DFT results

We ran r²SCAN on Mo2Ba2N5 in C2/m and found that its bulk modulus is 95 GPa.

We ran SevenNet-0 (machine-learned potential) on InBa3O in Pm-3m and found that its bulk modulus is 42 GPa.